First-principles data

r2SCAN+U run on Li3MnV(P2O7)2 (P1) finished: m(Mn) = 4.18 μ_B, m(V) = 1.56 μ_B
r2SCAN+U run on Yb2CuWO6 (C2/m) finished: m(Yb) = 0.48 μ_B, m(Cu) = 0.08 μ_B, m(W) = -0.03 μ_B
r2SCAN run on PdPtF6 (R-3) finished: m(Pd) = 1.39 μ_B, m(Pt) = 0.06 μ_B, m(F) = 0.06 μ_B
r2SCAN+U+rVV10 run on YCrCl6 (C2) finished: m(Cr) = 2.74 μ_B
r2SCAN run on Fe2CoPdPt4 (P4mm) finished: m(Co) = 2.23 μ_B, m(Pd) = 0.21 μ_B
r2SCAN run on Ni2Pd4Cu3 (C2/m) finished: m(Ni) = 0.94 μ_B
r2SCAN+U run on Ag2CrF6 (P42/mnm) finished: m(Ag) = -0.27 μ_B, m(Cr) = 2.26 μ_B
r2SCAN+rVV10 run on Sr4EuCl10 (I4/mmm) finished: m(Eu) = 6.90 μ_B